Calculations on electron transport in h-BN with HSE06+SOC yield a (PF/τ)_max (300 K) of 24 ×10¹⁰ W/(m K² s), a (PF/τ)_max (600 K) of 66 ×10¹⁰ W/(m K² s) and a (PF/τ)_max (900 K) of 120 ×10¹⁰ W/(m K² s). With r2SCAN, we obtain for CaRh₄B (space group P6/mmm) a ρλ along the worst axis of 12.2 ×10⁻¹⁶ Ω m².